Formula  Symmetry  Theory  Result
Co₂SiGe  P4/mmm, #123  LDA  conventional cell volume (4 atoms) 43.66 Å³
TmAgGe  P-62m, #189  LDA  cell volume (Z = 3) 172.7 Å³; volume per atom 19.19 Å³
NbVCl₆  Fm-3m, #225  PBEsol  volume of the unit cell 863.1 Å³; number of atoms in the cell 32
post-perovskite NaMgF₃  -  HSE06  cell volume 223.0 Å³; number of formula units Z 4
MnRuBi₃  Cmmm, #65  r2SCAN  unit cell volume 514.8 Å³; number of formula units Z 4
AlBNAs  P-6m2  PBE+D3(BJ)  conventional cell volume 59.73 Å³; number of atoms in the cell 4
Cu3Sn4  P-3m1  r2SCAN  unit cell volume (7 atoms) 142.1 Å³
TiNbS₄  Cmmm, #65  MACE-MPA-0 (machine-learned potential)  unit cell volume 241.1 Å³; number of formula units Z 2
Fe₂SnGe  P4/mmm, #123  vdW-DF3-opt1  volume of the unit cell 52.40 Å³; number of atoms in the cell 4; volume per atom 13.10 Å³
Sc₃Zn₂Al₃  Cmcm, #63  r2SCAN  unit-cell volume (32 atoms) 596.5 Å³
Ta₅Pd₂  I4/mmm, #139  PBEsol  unit-cell volume 234.6 Å³; number of formula units Z 2
CuAg₃Ga₂Al₂Te₈  C2, #5  PBEsol  unit cell volume (32 atoms) 929.6 Å³